- Sn₂Sc₂Ca₂O (I4/mmm): r2SCAN total spin moment 0.00 μB per formula unit
- Co₃YO₆ (P2₁/c): r2SCAN magnetic moment per formula unit 0.00 μB